DFT results

gallium aluminum oxide (GaAlO3) (space group Pna2_1, orthorhombic), at T = 300 K
functional: r2SCAN meta-GGA
ω at 50% κph accumulation: 75 cm⁻¹
ω at 90% κph accumulation: 303 cm⁻¹

ScAl2CON (space group R-3m, rhombohedral), at T = 300 K
functional: r2SCAN meta-GGA
ω at 50% κph accumulation: 111 cm⁻¹
ω at 90% κph accumulation: 331 cm⁻¹

SrPd(SeO3)2 (space group C2/c, monoclinic), at T = 600 K
functional: r2SCAN meta-GGA
ω at 50% κph accumulation: 46 cm⁻¹
ω at 90% κph accumulation: 244 cm⁻¹

copper magnesium tin sulfide (Cu2MgSn3S8) (space group R-3m, rhombohedral), at T = 300 K
functional: r2SCAN meta-GGA
ω at 50% κph accumulation: 31 cm⁻¹
ω at 90% κph accumulation: 160 cm⁻¹

strontium lanthanum phosphide (Sr3LaP3) (space group P2_13, cubic), at T = 300 K
functional: r²SCAN+rVV10
ω at 50% κph accumulation: 43 cm⁻¹
ω at 90% κph accumulation: 109 cm⁻¹

magnesium niobium oxide (Mg3Nb6O11) (space group P-3m1, trigonal), at T = 300 K
functional: r2SCAN meta-GGA
ω at 50% κph accumulation: 78 cm⁻¹
ω at 90% κph accumulation: 191 cm⁻¹

NiSb2O4 (space group P42/mbc), at 300 K
functional: r²SCAN+U
ω at 50% κph accumulation: 46 cm⁻¹
ω at 90% κph accumulation: 231 cm⁻¹

gadolinium disulfide (space group P2_1/c, monoclinic), at T = 600 K
functional: r2SCAN meta-GGA
ω at 50% κph accumulation: 50 cm⁻¹
ω at 90% κph accumulation: 134 cm⁻¹